Calculated properties

## tetragonal CsKPdH4 (I-4m2)
r²SCAN results
unit-cell volume: 310.2 Å³
number of formula units Z: 2
volume per atom: 22.16 Å³

## orthorhombic germanium (Ge) (P222)
r²SCAN+rVV10 results
unit cell volume (22 atoms): 511.7 Å³

## monoclinic TlBiO2 (C2/c)
rev-vdW-DF2 results
volume of the conventional unit cell (Z = 4): 343.5 Å³
volume per atom: 21.47 Å³

## tetragonal In2SnTe (I-42d)
r²SCAN+D3(BJ) results
unit cell volume (16 atoms): 575.2 Å³

## orthorhombic Fe6Co2NiSi3 (Imm2)
HSE12 results
unit cell volume (24 atoms): 275.6 Å³

## orthorhombic CaYCo2Si (Imm2)
MS1 results
conventional cell volume: 181.3 Å³
number of atoms in the cell: 10

## monoclinic NbWTi4Si2C8 (Pm)
r²SCAN results
unit cell volume (Z = 1): 199.6 Å³

## CuScZrS4 (Imma)
r²SCAN results
unit-cell volume (Z = 4): 566.4 Å³

## La4CoAg2 (C2/m)
GGA-PBEsol results
unit cell volume (Z = 2): 372.4 Å³

## D022 niobium trialuminide
PET-MAD-S 1.6 (machine-learned potential) results
unit cell volume (Z = 2): 126.1 Å³

## orthorhombic ordered SrHf0.5Ti0.5O3 (Pmm2)
PET-OMAD-S (machine-learned potential) results
unit cell volume (10 atoms): 129.1 Å³

## YPd2Sn2 (P4/nmm)
PET-OMat-S (machine-learned potential) results
volume of the unit cell (10 atoms): 220.0 Å³